First-principles data

* RbCeTeS (R3m): r²SCAN+rVV10 electron effective mass in the ab plane 16 m₀
* manganese disilicide (P6_422, hexagonal): r²SCAN net magnetic moment μ 0.33 Bohr magnetons per atom
* Ag7Pt3 (C2/m, monoclinic): r²SCAN resistivity–mean free path product along the worst axis 14.8 ×10⁻¹⁶ Ω m²
* KTaF6 (Fm-3m): HSE calculated bandgap 8.79 eV
* V2MoAu (P4/mmm): r²SCAN magnitude of ms(V) with SOC 1.11 μB
* delafossite CuLaO2: optPBE-vdW lowest zone-center optical phonon frequency (negative if imaginary) 108.0 1/cm
* Br6CsPaTl (P-31c, trigonal): r²SCAN+rVV10 shifted to the HSE06 gap refractive index extrapolated to infinite wavelength 1.77, electronic dielectric constant 3.12, index of refraction n for 589 nm light 1.80, long-wavelength refractive-index anisotropy 0.045, optical anisotropy Δn (589 nm) 0.049, Abbe number 33
* Ba2Ir3O12Sn (C2, monoclinic): r²SCAN effective electron mass at 20° to the ab-plane normal 1.5 m₀, electron effective mass along [010] 3.1 m₀, effective mass of electrons in the [10−1] direction 18 m₀
* S2Sc2Se (R-3m, rhombohedral): HSE06+D3 calculated smallest direct gap 3.341 eV, Hill shear modulus 17.30 GPa, modulus of elasticity (Hill average) 43.87 GPa, elastic stiffness c11 113.9 GPa, elastic stiffness c12 29.98 GPa, elastic stiffness c13 8.09 GPa
* FeGeHfRu (F-43m, cubic): r²SCAN shifted to the HSE06 gap 589 nm absorption coefficient due to k-conserving transitions 14 per μm, photovoltaic efficiency limit of a 0.5 μm film from direct optical transitions 32.0 %
* Ag2S2SbSe (Cmc2_1, orthorhombic): r²SCAN+rVV10 absorptive part of the interband relative permittivity at 3 eV 6.2, absorptive part of the interband relative permittivity at 5 eV 5.5
* GeHfTe3 (Pnma, orthorhombic): HSE calculated bandgap 0.59 eV